First-principles data

rock-salt strontia (space group #225)
functional: r²SCAN
unit-cell volume: 137.4 Å³
number of atoms in the cell: 8

Li2MnO2 (space group P-3m1)
functional: SevenNet-l3i5 (machine-learned potential)
unit cell volume (5 atoms): 48.04 Å³
volume per atom: 9.609 Å³